Simulation summary

Sr3LaAl3TaO12 in Cmmm, orthorhombic by HSE → calculated spin-resolved band gap (one channel) 5.31 eV
Ag2Ni2AsO6 in C2/m by HSE → calculated spin-resolved band gap (one channel) 3.27 eV
Sr2CaBiO6 in R-3, rhombohedral by HSE → calculated spin-resolved band gap (one channel) 4.22 eV
Rb5CdF8 in I-4 by HSE → calculated spin-resolved band gap (one channel) 7.14 eV
GdNiO3 (gadolinium nickelate) in R-3c, rhombohedral by HSE → calculated spin-resolved band gap (one channel) 3.99 eV
Sr2InZrO6 in P21/c, monoclinic by HSE → calculated spin-resolved band gap (one channel) 6.17 eV
Eu2O2Cl in P-3m1, trigonal by HSE → calculated spin-resolved band gap (one channel) 5.58 eV
K3NaMg2F9 in P-3m1, trigonal by HSE → calculated spin-resolved band gap (one channel) 9.59 eV